According to r2SCAN, intermetallic Ti3PdAu (No. 107) has a compression modulus of 140 GPa.
According to HSE06, BaSbTe2F (No. 123) has a DOS within ~0.2 eV of EF of 0.045 states/eV per atom.
At the r²SCAN+U+rVV10 level, KAgMnBr4 (P21/m) shows an EFG tensor eigenvalue Vzz for Mn of 2.58 ×10²¹ V/m², a manganese electric field gradient (EFG) asymmetry parameter of 0.76, a Mn NQCC (absolute value) of 20.6 MHz and a highest Mn NQR frequency of 5.67 MHz.
According to r²SCAN+rVV10, AgBi2O3F (P21/m) has a cV(298 K) of 0.259 J g⁻¹ K⁻¹.